First-principles data

formula  theory  unit cell volume (hexagonal axes) [Å³]  number of atoms in the cell  volume per atom [Å³]
lithium niobate-type ZnGeO3  PET-OMat-S (machine-learned potential)  298.4  30  9.948